Simulation summary

Al5AsSb4 in R3m, at 1.5 GPa / r2SCAN meta-GGA / min. optical phonon freq. at Γ (imag. as negative): 40.27 cm-1 / average lattice thermal conductivity at room temperature: 37.49 W/mK / κL (⊥ c, 300 K): 41.44 W/mK / directionally averaged lattice thermal conductivity at room temperature without isotope scattering: 38.31 W/mK
Pt3Al in I4/mcm, No. 140 / r2SCAN meta-GGA / electronic DOS at the Fermi energy: 0.48 per eV per atom
BaSr2Al2Sn2 in Immm, No. 71 / PBEsol with spin–orbit coupling / electron-phonon coupling parameter λep: 0.25 / partial λ of the lowest three phonon branches relative to λ_tot: 10 % / superconducting transition temperature: 0.00 K / anisotropic Tc: 0.00 K / phonon-enhanced Sommerfeld coefficient: 6.1 mJ/(K² mol of formula units) / DOS at EF summed over both spin channels: 0.30 per eV per atom
Fe2PtAu in Pmmm, No. 47 / r2SCAN meta-GGA / magnitude of the spin contribution to the iron magnetic moment in the presence of SOC: 3.21 μB / magnitude of the spin contribution to the platinum magnetic moment in the presence of SOC: 0.39 μB / total spin magnetization with SOC: 6.68 μB per formula unit
Y3GaO6 in Cmc21, holes / HSE06 with spin–orbit coupling / thermoelectric power at room temperature and a carrier density of 1e+18 cm⁻³: 666 μV K⁻¹ / thermoelectric power at room temperature and a carrier density of 1e+19 cm⁻³: 467 μV K⁻¹ / thermoelectric power at room temperature and a carrier density of 1e+20 cm⁻³: 270 μV K⁻¹ / thermoelectric power at room temperature and a carrier density of 1e+21 cm⁻³: 78 μV K⁻¹
Sb2S3 in P-1, No. 2 / r2SCAN+rVV10 / elastic constant C24: 0.3 GPa / elastic constant C25: 1.6 GPa / elastic constant C26: 1.5 GPa / elastic constant C34: -3.0 GPa / elastic constant C35: 0.0 GPa / elastic constant C36: 2.4 GPa
RbLiBr2 in P4/nmm / r2SCAN meta-GGA / enthalpy of formation: -1.95 eV/atom
Ce2ScB6C3 in P6/mmm, No. 191 / r2SCAN meta-GGA / Ce 5d PDOS at EF (states/eV/Ce atom): 0.20 / Ce 4f PDOS at EF (states/eV/Ce atom): 1.39 / Sc 3d PDOS at EF (states/eV/Sc atom): 0.50 / B 2p PDOS at EF (states/eV/B atom): 0.11 / C 2p PDOS at EF (states/eV/C atom): 0.17
BaFeB in P4/nmm, No. 129 / r2SCAN+rVV10 / bulk modulus K: 38 GPa
Ba2Al3Ge in Pmm2, No. 25 / r2SCAN meta-GGA / rigidity modulus: 34.1 GPa / elastic modulus: 81.0 GPa / Poisson ratio: 0.19 / mass density: 3.93 g/cm3 / hydrostatic bulk modulus: 42.2 GPa / universal elastic anisotropy index: 0.17
PtGe2O6 in P42/mnm / r2SCAN meta-GGA / rigidity modulus: 123 GPa / elastic modulus: 318 GPa
B4Se4ClF3 in Amm2, No. 38 / DFT-LDA / electron effective mass: 0.59 mₑ
BiTeO4 in C2/c, No. 15 / r2SCAN meta-GGA / Bi-site Vzz: -48.4 ×10²¹ V/m² / Bi quadrupolar asymmetry parameter ηQ: 0.40 / modulus of the bismuth nuclear quadrupole coupling e²Qq/h: 493 MHz / highest NQR transition frequency for Bi: 81.1 MHz / Te-site Vzz: 3.19 ×10²¹ V/m² / Te quadrupolar asymmetry parameter ηQ: 0.48
Li5La5Si4N12 in P-4b2, No. 117, hydrogen interstitial / r2SCAN with HSE06 band edges (remark: further charges may be stable) / (+1/-1) transition level above the valence band: 2.39 eV / (+1/-1) transition level below the conduction band: 1.15 eV
C14H8N2Se3 in Pca21, No. 29, at 4 GPa / DFT-LDA / theoretical band gap: 1.26 eV
Rb2Zn3S4 in Ibam, No. 72, p-type conduction / r2SCAN with spin–orbit coupling / thermoelectric power at 900 K and a carrier density of 1e+18 cm⁻³: 818 μV K⁻¹ / thermoelectric power at 900 K and a carrier density of 1e+19 cm⁻³: 619 μV K⁻¹ / thermoelectric power at 900 K and a carrier density of 1e+20 cm⁻³: 421 μV K⁻¹ / thermoelectric power at 900 K and a carrier density of 1e+21 cm⁻³: 222 μV K⁻¹